{"compound": "Cs3Bi2I6Cl3", "space_group": "P-3m1", "method": "r2SCAN+rVV10", "mean Bader charge (Cs) [e]": 0.86, "mean Bader charge (Bi) [e]": 1.36, "mean Bader charge (I) [e]": -0.52, "mean Bader charge (Cl) [e]": -0.73}
{"compound": "TaNb2Te2Se4", "space_group": "P3m1", "method": "r2SCAN+rVV10", "mean Bader charge (Ta) [e]": 1.24, "mean Bader charge (Nb) [e]": 1.55, "mean Bader charge (Te) [e]": -0.59, "mean Bader charge (Se) [e]": -0.79}
{"compound": "calcium tin antimonide Ca4SnSb", "space_group": "P4/mmm", "method": "r2SCAN", "mean Bader charge (Ca) [e]": 1.33, "mean Bader charge (Sn) [e]": -2.89, "mean Bader charge (Sb) [e]": -2.42}
{"compound": "RhSbSe", "space_group": "Pmn2_1", "method": "r2SCAN", "mean Bader charge (Rh) [e]": -0.19, "mean Bader charge (Sb) [e]": 0.65, "mean Bader charge (Se) [e]": -0.46}
{"compound": "Zr6PtO", "space_group": "P-1", "method": "r2SCAN", "mean Bader charge (Zr) [e]": 0.68, "mean Bader charge (Pt) [e]": -2.56, "mean Bader charge (O) [e]": -1.49}
{"compound": "lead cadmium tin bromide PbCdSn2Br8", "space_group": "P2/m", "method": "r2SCAN+rVV10", "mean Bader charge (Pb) [e]": 1.22, "mean Bader charge (Cd) [e]": 1.10, "mean Bader charge (Sn) [e]": 1.22, "mean Bader charge (Br) [e]": -0.60}
{"compound": "Pd5Bi", "space_group": "C2/m", "method": "r2SCAN", "mean Bader charge (Pd) [e]": -0.14, "mean Bader charge (Bi) [e]": 0.72}
{"compound": "ordered Ba0.5Ca0.5PdGa", "space_group": "P-3m1", "method": "r2SCAN", "mean Bader charge (Ba) [e]": 1.24, "mean Bader charge (Ca) [e]": 1.37, "mean Bader charge (Pd) [e]": -1.14, "mean Bader charge (Ga) [e]": -0.16}
{"compound": "strontium cobalt molybdenum oxide Sr2CoMoO6", "space_group": "C2/m", "method": "r2SCAN+U", "mean Bader charge (Sr) [e]": 1.64, "mean Bader charge (Co) [e]": 1.45, "mean Bader charge (Mo) [e]": 2.88, "mean Bader charge (O) [e]": -1.27}
{"compound": "BaGeWO6", "space_group": "P-31c", "method": "r2SCAN", "mean Bader charge (Ba) [e]": 1.72, "mean Bader charge (Ge) [e]": 2.54, "mean Bader charge (W) [e]": 3.14, "mean Bader charge (O) [e]": -1.23}
{"compound": "Ca-In-Bi compound CaIn2Bi5", "space_group": "I4/mmm", "method": "r2SCAN+rVV10", "mean Bader charge (Ca) [e]": 1.36, "mean Bader charge (In) [e]": 0.16, "mean Bader charge (Bi) [e]": -0.34}
{"compound": "SrYNi2As2", "space_group": "P-3m1", "method": "r2SCAN", "mean Bader charge (Sr) [e]": 1.39, "mean Bader charge (Y) [e]": 1.78, "mean Bader charge (Ni) [e]": -0.41, "mean Bader charge (As) [e]": -1.17}
{"compound": "thallium cadmium iodide Tl4CdI6", "space_group": "P4/mnc", "method": "r2SCAN+rVV10", "mean Bader charge (Tl) [e]": 0.60, "mean Bader charge (Cd) [e]": 0.87, "mean Bader charge (I) [e]": -0.55}
{"compound": "cesium copper chloride Cs2CuCl7", "space_group": "I4/mmm", "method": "r2SCAN+rVV10", "mean Bader charge (Cs) [e]": 0.89, "mean Bader charge (Cu) [e]": 1.00, "mean Bader charge (Cl) [e]": -0.40}
{"compound": "vanadium aluminum nitride V3AlN", "space_group": "Cmcm", "method": "r2SCAN", "mean Bader charge (V) [e]": 0.75, "mean Bader charge (Al) [e]": -0.47, "mean Bader charge (N) [e]": -1.77}
{"compound": "chromic fluoride", "space_group": "R-3c", "method": "r2SCAN+U", "mean Bader charge (Cr) [e]": 2.11, "mean Bader charge (F) [e]": -0.70}